Calculated properties

r2SCAN gives Sc2Ru5AlSi2 (#127) an average atomic basin volume of scandium from Bader analysis of 10.3 Å3, an average atomic basin volume of ruthenium from Bader analysis of 20.2 Å3, an average atomic basin volume of aluminum from Bader analysis of 6.7 Å3 and an average atomic basin volume of silicon from Bader analysis of 9.8 Å3.